Simulation summary

## CsCl-type IrSc
GGA-PBE results
cell volume (Z = 1): 33.64 Å³
volume per atom: 16.82 Å³

## Zn7GeS12H12Cl4 (C2)
r2SCAN meta-GGA results
cell volume: 1357 Å³
number of atoms in the cell: 72

## ScFe2Ir5 (I4/mmm)
GGA-PBE results
cell volume (Z = 2): 227.7 Å³

## RbKTe (F-43m)
DFT-LDA results
cell volume: 532.8 Å³
number of atoms in the cell: 12
volume per atom: 44.40 Å³